Simulation summary

| crystal | symmetry | system | lab value | functional | result |
|---|---|---|---|---|---|
| PdS | P6_3/mmc, #194 | - | - | LDA | frequency of the lowest Γ-point optical mode (negative values denote imaginary frequencies) 96.57 cm^-1 |
| Ag2NiRh | P4/mmm, #123 | - | - | MACE-MPA-0 (machine-learned potential) | frequency of the lowest Γ-point optical mode (negative values denote imaginary frequencies) 89.02 cm^-1 |
| NaAs3 | R-3m, #166 | - | - | r2SCAN | frequency of the lowest Γ-point optical mode (negative values denote imaginary frequencies) -32.49 cm^-1 |
| Al2GaP2Sb | P3m1, #156 | - | - | PET-OMat-S (machine-learned potential) | frequency of the lowest Γ-point optical mode (negative values denote imaginary frequencies) 56.99 cm^-1 |
| SnSi5 | I-4m2, #119 | - | - | LDA | frequency of the lowest Γ-point optical mode (negative values denote imaginary frequencies) 78.77 cm^-1 |
| zinc-blende AlP | F-43m | +3% biaxial strain in the (001) plane | unstrained AlP (zincblende, F-43m): thermal conductivity 0.9 W/(cm K), or 90 W/(m K), thermal conductivity 90 W/(m K) (298 K) | PBEsol | frequency of the lowest Γ-point optical mode (negative values denote imaginary frequencies) 415.0 cm^-1; lattice thermal conductivity (κxx + κyy + κzz)/3 at 300 K 82.03 W/mK; in-plane (⊥ c) lattice thermal conductivity at 300 K 85.65 W/mK; lattice thermal conductivity in the c direction at 300 K 74.78 W/mK; Tr(κL)/3 at 300 K with zero isotopic mass variance 82.03 W/mK |
| TaZrHf2N4 | I-4m2, #119 | - | - | SevenNet-l3i5 (machine-learned potential) | frequency of the lowest Γ-point optical mode (negative values denote imaginary frequencies) 80.04 cm^-1 |
| rock-salt NaBr | - | +1% equibiaxial strain in (111) | - | PBEsol | frequency of the lowest Γ-point optical mode (negative values denote imaginary frequencies) 133.1 cm^-1 |
| SnGeSSe | R3m | - | - | PET-OMat-S (machine-learned potential) | frequency of the lowest Γ-point optical mode (negative values denote imaginary frequencies) 63.13 cm^-1 |
| NbHfN2 | P-6m2, #187 | - | - | PBEsol | frequency of the lowest Γ-point optical mode (negative values denote imaginary frequencies) 140.2 cm^-1; ρph(300 K) in the ab plane 25.19 μΩ cm; phonon contribution to the c-axis resistivity at 300 K 67.07 μΩ cm; λ 0.425 |
| ZnCa2N2 | I4/mmm, #139 | - | - | PBEsol | frequency of the lowest Γ-point optical mode (negative values denote imaginary frequencies) 163.1 cm^-1; lattice thermal conductivity (κxx + κyy + κzz)/3 at 300 K 11.24 W/mK; in-plane (⊥ c) lattice thermal conductivity at 300 K 9.860 W/mK; lattice thermal conductivity in the c direction at 300 K 14.00 W/mK; Tr(κL)/3 at 300 K with zero isotopic mass variance 11.97 W/mK |
| TiSiC2 | P-4m2 | - | - | PBEsol | frequency of the lowest Γ-point optical mode (negative values denote imaginary frequencies) 137.2 cm^-1 |